We ran r2SCAN on orthorhombic NiMnO2(OH) (Cmc21, No. 36) and found that its lowest zone-center optical phonon frequency is 107 cm^-1.